Calculated properties

compound; symmetry; case; method; remark; result
InBaTeO6; P312, #149; -; r2SCAN meta-GGA; -; "TC 100 K; magnetic ordering temperature in the mean-field approximation 163 K; Curie–Weiss temperature 163 K; spin-wave bandwidth 720 meV"
hexagonal tungsten monocarbide; -; -; r2SCAN meta-GGA; -; "electronic DOS in a window of about ±0.2 eV centered on the Fermi energy 0.132 states/eV per atom; energy difference ΔE with respect to the P4/nmm phase -456.5 meV/atom"
GaAl3N4; Pm; Ga 2p core level, reference: gallium, in space group 64; r2SCAN meta-GGA; -; "BE relative to the VBM 1115.24 eV; core-electron binding energy shift (ΔCEBE) -1.16 eV; initial-state contribution to the binding energy shift -2.77 eV; screening contribution to the core-level shift 1.60 eV"
HfFe4Au; F-43m; -; r2SCAN meta-GGA; -; DOS at the Fermi level (SOC included) 0.39 per eV per atom
Pd3ZrSc; C2/m, #12; -; r2SCAN meta-GGA; -; "ε2^inter(3 eV) 16; ε2^inter(5 eV) 13"
alpha-aluminium oxide; -; Zr at the Al position, in the growth that favours it most; r²SCAN with HSE06 band edges; -; "formation energy in the +1 charge state with the Fermi level at the valence band maximum -2.56 eV; formation energy in the 0 charge state with the Fermi level at the valence band maximum 3.71 eV; formation energy in the -1 charge state with the Fermi level at the valence band maximum 11.16 eV; formation energy in the -2 charge state with the Fermi level at the valence band maximum 19.34 eV; formation energy in the -3 charge state with the Fermi level at the valence band maximum 27.86 eV"
strontium metavanadate; Pnma, #62; CB electrons; HSE06 + SOC; The electrons are so heavy that they may hop rather than move in bands, which the calculation assumes; "maximum power factor divided by relaxation time at room temperature 18 ×10¹⁰ W/(m K² s); maximum power factor divided by relaxation time at 600 K 27 ×10¹⁰ W/(m K² s); maximum power factor divided by relaxation time at 900 K 29 ×10¹⁰ W/(m K² s)"
OsAs2Se; P21/c, #14; -; r2SCAN meta-GGA; -; "D_calc 8.81 g/cm3; signed distance to the hull of all other phases (positive above) -12 meV/atom; cohesion energy 4.37 eV per atom"
CuAlTe2; I-42d; holes; HSE06 + SOC; -; "S (300 K, doping 1e+18 cm⁻³) 448 uV/K; S (300 K, doping 1e+19 cm⁻³) 259 uV/K; S (300 K, doping 1e+20 cm⁻³) 103 uV/K; S (300 K, doping 1e+21 cm⁻³) 34 uV/K"
(10-10)-oriented HgRb6Se4 surface; P63mc, #186; terminated by 2 Rb over Se; r²SCAN+rVV10; -; specific surface energy 0.40 J/m²
Y3Te2S; P-3m1; -; r²SCAN+rVV10; -; calculated SOC-corrected band gap 0.00 eV
MnMgTeO6; P-31c, #163; at 300 K; r²SCAN+U; -; "median vg (heat carriers, lowest-κ direction) 2.3 km/s; median lifetime of heat-carrying phonons along the direction of lowest thermal conductivity 14 ps"
PtSrGeO5; C2/c, #15; -; r2SCAN meta-GGA; -; "energy above the ground-state hull 34 meV/atom; cohesion energy 4.97 eV per atom; D_calc 7.02 g/cm3; formation energy per atom including spin-orbit coupling -1.790 eV per atom"
Cu3Au-type Mn3Sb; -; -; r2SCAN meta-GGA; -; total magnetic moment per atom 0.80 μ_B/atom
(010)-oriented Rh5Ca2B4 surface; Fmmm, #69; terminated by half a plane of Ca2Rh over 2 B; r2SCAN meta-GGA; -; work function 3.15 eV
Ca6ZrO8; Fm-3m; electrons; r²SCAN + SOC; -; "S (900 K, doping 1e+18 cm⁻³) -708 uV/K; S (900 K, doping 1e+19 cm⁻³) -510 uV/K; S (900 K, doping 1e+20 cm⁻³) -314 uV/K; S (900 K, doping 1e+21 cm⁻³) -136 uV/K"
Sc2Sr3O6; I4/mmm, #139; antisite Sr on the Sc sublattice; DD-RSH-CAM; -; "(+1/-1) charge transition level above the VBM 1.80 eV; (+1/-1) charge transition level below the CBM 3.71 eV"
Ga3CuAs2Te2; P-4m2, #115; -; r²SCAN+rVV10; -; "modulus of rigidity 36 GPa; E 91 GPa"
(100)-oriented Ni7HfAs2 surface; I4/mmm, #139; 7.4 Å film; r2SCAN meta-GGA; -; work function 4.47 eV
Ni2BiTe2; P63/mmc, #194; -; r²SCAN+rVV10; -; "ε2^inter(3 eV) 15; ε2^inter(5 eV) 8.1"
La3AlSe6; Cmc21; -; r²SCAN+rVV10 shifted to the HSE06 gap; -; "RI at 589 nm (along a) 2.72; real part of the refractive index for E ∥ b at 589 nm 2.64; refractive index nc at 589 nm 2.71"
Ga5CoTm; P4/mmm, #123; -; r2SCAN meta-GGA; -; "reflectivity (450 nm) 62 %; reflectivity (550 nm) 53 %; reflectivity (633 nm) 51 %; reflectivity (650 nm) 52 %"
FeLi4H6; Im-3m, #229; -; r2SCAN meta-GGA; -; volume per atom 8.6 Å^3/atom
La2TiZnTa2O2; P-4m2; -; DFT (PBEsol); -; heat of formation -0.66 eV per atom